First-principles data

Crystal	Space group	System	Method	Remark	Result
As2BaNbNi	I-4m2, #119	-	rSCAN	-	electronic density of states near the Fermi level (within about 0.2 eV) 0.728 states/eV per atom
ordered CdS0.5Se0.5	I4_1/amd, #141	-	DFT (LDA)	-	electronic density of states near the Fermi level (within about 0.2 eV) 0.285 states/eV per atom
AlIrMo	Imma, #74	-	HISS	-	electronic density of states near the Fermi level (within about 0.2 eV) 0.547 states/eV per atom
As3Ir4La2Mn	P-4m2, #115	-	DFT-PBEsol	not the ground state	electronic density of states near the Fermi level (within about 0.2 eV) 0.537 states/eV per atom; spin polarization near EF 7.00 %; highest spin moment of any atom 2.148 μ_B
HfMo5	Cmmm, #65	on the lattice of TiMo5	HISS	-	electronic density of states near the Fermi level (within about 0.2 eV) 0.339 states/eV per atom
SrSc4Zn5	-	(110) film, about 7 Å thick (on the ordered crystal's own axes)	DFT (LDA)	-	electronic density of states near the Fermi level (within about 0.2 eV) 0.960 states/eV per atom
Ni3P2	P-4m2, #115	+1% uniaxial strain along [100]	DFT-HSE06	-	electronic density of states near the Fermi level (within about 0.2 eV) 0.415 states/eV per atom; energy relative to the unstrained structure -0.307 meV atom⁻¹; σ (uniaxial, tension positive) -0.303 GPa
Co2PtV3	P4/mmm, #123	-	rSCAN	-	electronic density of states near the Fermi level (within about 0.2 eV) 1.062 states/eV per atom
PdNb2Se6	C2/m	-1.5% biaxial strain in the (100) plane	DFT-r2SCAN	-	electronic density of states near the Fermi level (within about 0.2 eV) 0.160 states/eV per atom
AgC2Cu	C2/m, #12	-	AM05	-	electronic density of states near the Fermi level (within about 0.2 eV) 0.348 states/eV per atom; average Fermi velocity 6.289 10⁵ m/s
CuNiSb	P4/nmm, #129	on the lattice of RhNiSb	HSEsol	-	electronic density of states near the Fermi level (within about 0.2 eV) 0.387 states/eV per atom
SSe2Te3Ti3	P3m1, #156	-	rMS-RPBEl	-	electronic density of states near the Fermi level (within about 0.2 eV) 0.381 states/eV per atom
CdPb2SeTe2	I4/mmm, #139	-	OFR2	-	electronic density of states near the Fermi level (within about 0.2 eV) 0.072 states/eV per atom
CuIn3Mg3Ni2	P-62m, #189	-	optB88-vdW	-	electronic density of states near the Fermi level (within about 0.2 eV) 0.337 states/eV per atom
C40 Si2Ta	-	-	DFT-HSE06	-	electronic density of states near the Fermi level (within about 0.2 eV) 0.260 states/eV per atom
CuIrLaZn	R3m, #160	-	v2-sregTM	-	electronic density of states near the Fermi level (within about 0.2 eV) 0.512 states/eV per atom; average Fermi velocity 4.204 10⁵ m/s
MgHf2Zr	P4mm	-	DFT-HSE06	-	electronic density of states near the Fermi level (within about 0.2 eV) 0.810 states/eV per atom; average Fermi velocity 2.829 10⁵ m/s
AlOTi2	P6_3/mmc, #194	-	DFT-HSE06	-	electronic density of states near the Fermi level (within about 0.2 eV) 0.478 states/eV per atom
InMgPdRu	F-43m, #216	-	DFT (LDA)	-	electronic density of states near the Fermi level (within about 0.2 eV) 0.404 states/eV per atom; average Fermi velocity 5.679 10⁵ m/s
Heusler Co2GeTi	-	on the lattice of TiCo2Si	PBEsol+SOC	-	electronic density of states near the Fermi level (within about 0.2 eV) 0.503 states/eV per atom; highest spin moment of any atom 0.960 μ_B; maximum absolute m_orb over all atomic sites 0.027 μ_B
TiB3	R-3m	-	DFT-r2SCAN	-	electronic density of states near the Fermi level (within about 0.2 eV) 0.269 states/eV per atom
Ag8TaZr	C2/m, #12	-	DFT-HSE06	-	electronic density of states near the Fermi level (within about 0.2 eV) 0.362 states/eV per atom
BaSn2	Imma, #74	-	DFT-PBEsol	-	electronic density of states near the Fermi level (within about 0.2 eV) 0.472 states/eV per atom
Pt6SnSr2	C2/m, #12	-	DFT-PBEsol	-	electronic density of states near the Fermi level (within about 0.2 eV) 0.398 states/eV per atom